Calculated properties

Task: estimate the r2SCAN+rVV10 and r2SCAN result for hafnium trisulphide [No. 11].
Answer: strongest Raman line 531 cm-1, strongest Raman line percent of area 61, strongest Raman line efficiency 5400 ×10⁻⁹ per cm per sr, total Raman efficiency 8800 ×10⁻⁹ per cm per sr and mean electronic permittivity 6.80

Task: estimate the WC result for Zr on the Sc site (ZrSc) in AlCuSc2 [No. 123] (12.5% Zr-doped).
Answer: density of states within about 0.4 eV of the Fermi level 0.770 states/eV per atom

Task: estimate the hybrid DFT (HSE06) result for B2LuO6Rb3 [No. 164].
Answer: computed band gap 4.35 eV

Q: What does PBE0 give for Sr2InNbO6 [P21/c] (remark: of the electrons alone, at long wavelengths)?
A: The refractive index is 2.02 and the birefringence is 0.00758.

Q: What does PET-OMAD-S (machine-learned potential) give for Cu2P2Zr [No. 164] (remark: without LO-TO splitting)?
A: The highest zone-center phonon frequency is 355 cm⁻¹.

Task: estimate the DFT (r2SCAN) result for a (21-30) slab of wurtzite boron nitride.
Answer: surface energy 2.34 J/m²

Task: estimate the DFT (r2SCAN) result for O6SiTi2 [No. 62].
Answer: computed least direct gap 3.33 eV

Q: What does rev-vdW-DF2 give for CuMgGaSe3 [Cc]?
A: The density is 4.61 g/cm³ and the energy above competing phases is 35 meV/atom.

Task: estimate the DFT (r2SCAN) result for B2CoHf2 [No. 127].
Answer: mean Bader basin volume (Hf) 12.2 Å³, mean Bader basin volume (Co) 14.3 Å³ and mean Bader basin volume (B) 11.7 Å³

Task: estimate the r2SCAN+rVV10 result for amorphous Hf0.44Y0.31Al0.25O1.72 (remark: a learned potential made the glass).
Answer: electronic dielectric constant 3.85 and static dielectric constant 16.5

Task: estimate the r2SCAN+rVV10 result for the TiSi(001)/cubic CdSe(110) interface (remark: this method failed a lab check: work of separation).
Answer: work of separation 1.06 J/m²

Q: What does MACE-MPA-0 (machine-learned potential) give for FPdSe2 [No. 20] (ε_[100] = +3%, uniaxial)?
A: The lowest optical phonon at the zone centre (negative if imaginary) is 40.65 cm⁻¹.